Crystal & Method & Interface energy [J/m²] \\
\hline
Cr on an AlN (10$\bar{1}$0) substrate & r²SCAN & 3.50 \\